Compound, Space group, System, Functional, Remark, Result, lab value
Al3GaBP5, No. 160, (0001)-plane biaxial strain: -2%, DFT-r2SCAN, -, volume 18 Å³ per atom, -
Y8P3OSe4, No. 166, -, DFT-r2SCAN, -, permittivity at 633 nm (ε1) -0.80; permittivity at 633 nm (ε2) 4.0, -
Pt2Si3, No. 62, -, DFT-r2SCAN, -, unscreened plasma energy of free electrons 3.91 eV; least unscreened plasma energy over polarisations 1.80 eV; lowest plasmon 20.71 eV; sunlight absorbed by an opaque piece 49 %; daylight through a 10 nm film 25 %; width of hyperbolic range 0.00 eV, -
La2TaNbO8, Pnc2, at 12 GPa, PBE0@PBE, -, calculated smallest direct gap 7.055 eV, -
Ga2V5Nb, No. 55, -, DFT-r2SCAN, -, site moments (Nb) -0.04 μB, -
hexagonal ZrB2(11-20) on an orthorhombic LaInO3(110) substrate, -, -, r²SCAN+rVV10, -, shortest distance across 1.42 Å; interface dipole 0.77 eV, -
double perovskite MgLa2GeO6, -, -, GW (G₀W₀@r²SCAN), -, quasiparticle weight at valence top 0.78; quasiparticle weight at conduction bottom 0.81, -
CdHF13As2, No. 14, -, DFT-r2SCAN, -, energy above hull 0.0 meV/atom; cohesive energy 3.47 eV/atom; density 3.76 g/cm³, -
PdGeS3, C2/m, "Ge on S's site, site 4i at 0.42 0 0.71", r²SCAN+rVV10 with HSE06 band edges, further charges may be stable, zero phonon line (electron capture at charge +1) 1.53 eV; relaxation energy (electron capture at charge +1) 0.59 eV; mean phonon energy (electron capture at charge +1) 18 meV; lower bound on the Huang Rhys factor (electron capture at charge +1) 32.6; classical barrier to nonradiative capture (electron capture at charge +1) 0.38 eV; emission peak if radiative (electron capture at charge +1) 0.94 eV, -
Pt3Mn, No. 123, -, v2-sregTM, -, density of states within about 0.4 eV of the Fermi level 0.858 states/eV per atom; largest spin moment on one atom 3.447 μB, Pt3Mn (Pm-3m): ordered moment 3.6 μB (for Mn)
Ni3Mo7O20, Cmmm, "double counting: following, bands: r2scan, kelvin: 600", "r²SCAN+DMFT at 600 K, paramagnetic", -, gap of the paramagnet by DMFT 0.0 eV; paramagnet's largest lasting local moment along one axis by DMFT 1.82 μB; largest instantaneous local moment along one axis by DMFT 2.07 μB, -
Ruddlesden-Popper Zn2K3F7, -, point defect K(i), DFT-HSE06, -, transition level above valence band (+1/0) 6.50 eV; transition level below conduction band (+1/0) 0.13 eV, -